When LaFe2Ga2 (space group No. 139) is calculated with r2SCAN+rVV10, the unit cell volume is 184.3 Å³, the number of formula units Z is 2 and the volume per atom is 18.43 Å³.